Calculated properties

| crystal | symmetry | functional | magnetic hardness parameter κ | theoretical limit of the magnetic energy product (BH)_max [kJ/m³] | spin part of the magnetisation [T] |
|---|---|---|---|---|---|
| Fe$_{14}$RuIr | #65 | r²SCAN with spin–orbit coupling | 0.41 | 1001 | 2.37 |
| Mn$_3$FeAs$_4$ | #10 | r²SCAN with spin–orbit coupling | 0.53 | 263 | 1.15 |